[PET-MAD, in a cluster expansion on structures that the potential relaxed and DFT didn't] NaGaAl (P4/nmm), pair: Al Ga: order–disorder T_c (MLIP cluster expansion) = 2032 K, fraction of antisite defects at 1000 K (ML potential cluster expansion) = 4.9 %, cluster-expansion ordering energy based on a machine-learned interatomic potential = 79 meV atom⁻¹